Simulation summary

With r2SCAN with spin–orbit coupling, we obtain for holes in BaSrTiO4 (space group I4mm) a thermopower S with 1e+18 carriers/cm³ at 600 K of 809 uV/K, a thermopower S with 1e+19 carriers/cm³ at 600 K of 610 uV/K, a thermopower S with 1e+20 carriers/cm³ at 600 K of 412 uV/K and a thermopower S with 1e+21 carriers/cm³ at 600 K of 220 uV/K.
With HSE06 with spin–orbit coupling, we obtain for electrons in BiRhS (space group P213) a maximum PF/τ at 300 K of 21 ×10¹⁰ W/(m K² s), a maximum PF/τ at 600 K of 55 ×10¹⁰ W/(m K² s) and a maximum PF/τ at 900 K of 83 ×10¹⁰ W/(m K² s).
Calculations on Cu-site Zn (Zn_Cu) in SnCu2MgSe4 (space group Pmn2_1) (site fraction 1/8) with HSE06 (remark: doubtful) yield a calculated largest eigenvalue gap in the neighborhood of the Fermi level of 0.925 eV.
Calculations on SnZnAu5 (space group P4/mmm) with r2SCAN yield a colour parameter L* of 91, a colour parameter a* of -2, a b* (CIELAB color) of 8 and a colour coordinate C* (CIELAB) of 8.
With r2SCAN+rVV10, we obtain for CaSe2 (space group C2/c) an electron effective mass along a of 0.073 m_e, an electron effective mass me* along the b direction of 0.32 m_e and an electron effective mass perpendicular to the ab plane of 14 m_e.
With r2SCAN, we obtain for CuPtRhTa (space group I-4m2) a formation energy per atom of -0.6 eV/atom.
With r2SCAN, we obtain for NiAs-type AlAs (space group P6_3/mmc) (T/K = 300) a median free path ℓ of the phonons that carry heat of 7.5 nm, a median group velocity of heat-carrying phonons of 2.9 km/s and a median lifetime of the phonons responsible for heat conduction of 2.6 ps.
Calculations on Ba4Zr3TiB8O24 (space group R-3c) with r2SCAN+rVV10 yield an incompressibility of 103 GPa.
Calculations on a neutral C vacancy (site 2 of 2) in Hf8C3N2 (space group C2/m) (26-atom cell) with PBEsol yield a D(E) averaged from about 0.4 eV below to about 0.4 eV above EF of 0.513 states/eV per atom.
With r2SCAN with HSE06 band edges, we obtain for the zirconia/crystalline Ti3WC4 interface, interfacial oxygen 2 nm⁻² (remark: a learned potential made the glass; doubtful) a hole Schottky barrier of 2.957 eV.
With PBE, we obtain for K2EuGeSe5 (space group P21/c) (remark: it relaxed far from the starting structure) a calculated minimum vertical gap between the valence and conduction bands of 0.09 eV. In experiments on it, the band gap is 1.84 eV (monoclinic).
With r2SCAN+rVV10, we obtain for NbS2 (space group Cmcm) a total magnetic moment per atom of 0.0 μB/atom.